Simulation summary

luzonite-type In₀.₇₅Ga₀.₂₅As (P4̄3m), In-on-Ga antisite, growth conditions giving the lowest defect formation energy by r²SCAN+rVV10 with HSE06 band edges (remark: Its formation energy is below zero at every Fermi level, so either the crystal takes up this defect in bulk, or a competing phase that would limit it isn't listed) → formation energy with Fermi level in mid gap -0.12 eV
Y4Al2O9 (P21/c), Cl on O's site, site 4e at 0.08 0.51 0.39, in the growth that favours it most by r²SCAN with HSE06 band edges → formation energy with Fermi level in mid gap -0.45 eV